Calculations on C₁₅H₁₄BrNO in P1̄ with r²SCAN+rVV10 yield a C–H nearest-neighbor distance of 1.08 Å, a C–O nearest-neighbor distance of 1.35 Å, a distance between nearest carbon atoms of 1.39 Å, a C–N nearest-neighbor distance of 1.41 Å and a C–Br nearest-neighbor distance of 1.91 Å. Calculations on C₁₈H₈B₂N₄S₄ in P1̄ with r²SCAN+rVV10 yield a C–H nearest-neighbor distance of 1.08 Å, a C–N nearest-neighbor distance of 1.16 Å, a distance between nearest carbon atoms of 1.38 Å, a distance between nearest boron atoms of 1.66 Å and a C–S nearest-neighbor distance of 1.74 Å. Calculations on Zr₂Rh₂Ga in Immm with r2SCAN yield a Rh–Ga nearest-neighbor distance of 2.55 Å and a Zr–Rh nearest-neighbor distance of 2.71 Å. With r²SCAN+rVV10, we obtain for FrCoAmSe₃ in Cmcm a Co–Se nearest-neighbor distance of 2.41 Å, an Am–Se nearest-neighbor distance of 2.87 Å and a Fr–Se nearest-neighbor distance of 3.64 Å. Calculations on NbSbSe4 in C2/m with r²SCAN+rVV10 yield a Nb–Se nearest-neighbor distance of 2.58 Å and a Sb–Se nearest-neighbor distance of 2.77 Å. Calculations on MnTe in P2₁/m with r²SCAN+rVV10 yield a Mn–Te nearest-neighbor distance of 2.67 Å. Calculations on TbAsO4 in I41/amd with r2SCAN yield an As–O nearest-neighbor distance of 1.69 Å and a Tb–O nearest-neighbor distance of 2.31 Å. Calculations on Rb2TlCeCl6 in P21/c with r²SCAN+U yield a Ce–Cl nearest-neighbor distance of 2.76 Å, a Tl–Cl nearest-neighbor distance of 3.15 Å and a Rb–Cl nearest-neighbor distance of 3.28 Å.